[HSE06, as a correction to r2SCAN] orthorhombic ScAl₃N₄(100) surface (Amm2) (remark: from the mean of two faces 2.0 eV apart): surface electron affinity by HSE06 = 1.66 eV, surface ionisation energy by HSE06 at the most stable face = 5.81 eV